Computed values

* SnBiSbTe4 (R3m), isolated sheet, 2-layer: DFT (LDA) cleaving energy 0.30 J/m2
* gray As (R-3m), isolated sheet, number of layers: 1: DFT (LDA) cleaving energy 0.50 J/m2
* MoSeTe (P-3m1), isolated sheet, 2-layer: r2SCAN+D3(BJ) cleaving energy 0.45 J/m2
* 1T-SnSSe, isolated sheet, 4-layer: PBE+D3(BJ) cleaving energy 0.37 J/m2
* α-TiCl3, isolated sheet, number of layers: 1: optB88-vdW cleaving energy 0.38 J/m2
* α-V2O5 (Pmmn), isolated sheet, number of layers: 1: PBE+D3(BJ) cleaving energy 0.41 J/m2
* PbI2 (P63mc), sheet, 1 layer: PET-MAD-S 1.6+D3(BJ) (machine-learned potential) cleaving energy 0.18 J/m2
* WMoS2Se2 (Cm), isolated sheet, 3-layer: PET-OMAD-S+D3(BJ) (machine-learned potential) cleaving energy 0.92 J/m2
* In2SeS (C2/m), isolated sheet, 2-layer: DFT (LDA) cleaving energy 0.52 J/m2
* HfSn2Se6 (C2/m), isolated sheet, 2-layer: PBE+D3(BJ) cleaving energy 0.38 J/m2
* CdI2-type HfS2, isolated sheet, 5-layer: SevenNet-0+D3(BJ) (machine-learned potential) cleaving energy 0.44 J/m2
* CdCl2 (R-3m), isolated sheet, number of layers: 1: r2SCAN+rVV10 cleaving energy 0.20 J/m2